First-principles data

| Formula | Symmetry | Theory | ΔE_f [eV per atom] |
|---|---|---|---|
| Fr₃RbNa₂Bi₂ | P3m1, trigonal | r2SCAN+rVV10 | -0.48 |